Ba3Pt3Zn8 [Immm] by r2SCAN => bare Drude plasma energy 3.66 eV, lowest bare plasma energy over all polarisations 2.63 eV, lowest plasmon energy 10.04 eV, plasmonic quality factor −ε_1/ε_2 at 633 nm 0.43, solar absorptance of an opaque sample 41 %, daylight transmission at 10 nm thickness 37 %
Zr6Ni7Al16 [Fm-3m] by r2SCAN => bare Drude plasma energy 2.46 eV, lowest plasmon energy 17.70 eV, solar absorptance of an opaque sample 45 %, daylight transmission at 10 nm thickness 17 %, mean imaginary dielectric constant ε₂ due to interband transitions at wavelengths of 800 to 2500 nm 28
IrPt2Ga8 [C2/m] by r2SCAN => bare Drude plasma energy 4.61 eV, lowest bare plasma energy over all polarisations 3.99 eV, lowest plasmon energy 15.13 eV, solar absorptance of an opaque sample 40 %, daylight transmission at 10 nm thickness 23 %, width of the hyperbolic region 0.00 eV
Ca3Pd20Si6 [Fm-3m] by r2SCAN => bare Drude plasma energy 3.19 eV, lowest plasmon energy 15.30 eV, plasmonic quality factor −ε_1/ε_2 at 633 nm 0.47, solar absorptance of an opaque sample 42 %, daylight transmission at 10 nm thickness 34 %, mean imaginary dielectric constant ε₂ due to interband transitions at wavelengths of 800 to 2500 nm 31